Simulation summary

Ca5MnO6 (space group C2/m) (at 300 K) was studied in r2SCAN+U, where its lattice thermal conductivity along the a axis equals 4.6 W m⁻¹ K⁻¹, its b-direction phonon thermal conductivity kph equals 6.4 W m⁻¹ K⁻¹ and its κL,c equals 5.1 W m⁻¹ K⁻¹.

NaBa₂AgO₄ (space group P4/mmm) (calculated at 300 K) was studied in r²SCAN, where its lattice thermal conductivity along the a axis equals 4.1 W m⁻¹ K⁻¹, its b-direction phonon thermal conductivity kph equals 4.1 W m⁻¹ K⁻¹ and its κL,c equals 5.2 W m⁻¹ K⁻¹.

Within r²SCAN, Sr2VO4Cl (space group Pbcm) (at 300 K) is found to have a lattice thermal conductivity along the a axis of 1.8 W m⁻¹ K⁻¹, a b-direction phonon thermal conductivity kph of 2.5 W m⁻¹ K⁻¹ and a κL,c of 2.0 W m⁻¹ K⁻¹.

Within r²SCAN, Cd₃ZnO₄ (space group Pmn2₁) (calculated at 300 K) is found to have a lattice thermal conductivity of 6.8 W m⁻¹ K⁻¹, an isotope-pure lattice thermal conductivity (LTC) of 7.0 W m⁻¹ K⁻¹, a κph with boundary scattering for 100 nm grains of 4.7 W m⁻¹ K⁻¹, a phonon thermal diffusivity Dph of 2.9 mm²/s, a volumetric heat capacity at constant volume of 2.32 MJ/(m³ K) and an anharmonic linewidth/frequency (heat-capacity-weighted, %) of 1.3.

Ba2TeS (space group R-3m) (at 300 K) was studied in r2SCAN+rVV10, where its lattice thermal conductivity along the a axis equals 3.3 W m⁻¹ K⁻¹, its b-direction phonon thermal conductivity kph equals 3.3 W m⁻¹ K⁻¹ and its κL,c equals 4.0 W m⁻¹ K⁻¹.

Within r²SCAN, AgZn₂GaSe₄ (space group Pm) (calculated at 300 K) is found to have a lattice thermal conductivity along the a axis of 1.1 W m⁻¹ K⁻¹, a b-direction phonon thermal conductivity kph of 2.0 W m⁻¹ K⁻¹ and a κL,c of 1.4 W m⁻¹ K⁻¹.

AgIn₅S₈ (space group P4̄2m) (calculated at 600 K) was studied in r2SCAN+rVV10, where its lattice thermal conductivity equals 1.1 W m⁻¹ K⁻¹, its isotope-pure lattice thermal conductivity (LTC) equals 1.1 W m⁻¹ K⁻¹, its κph with boundary scattering for 100 nm grains equals 0.87 W m⁻¹ K⁻¹, its phonon thermal diffusivity Dph equals 0.66 mm²/s, its volumetric heat capacity at constant volume equals 1.61 MJ/(m³ K) and its anharmonic linewidth/frequency (heat-capacity-weighted, %) equals 6.2.

Within r2SCAN+rVV10, In₂SnTe (space group I4̄2d) (calculated at 600 K) is found to have a lattice thermal conductivity along the a axis of 1.7 W m⁻¹ K⁻¹, a b-direction phonon thermal conductivity kph of 1.7 W m⁻¹ K⁻¹ and a κL,c of 1.6 W m⁻¹ K⁻¹.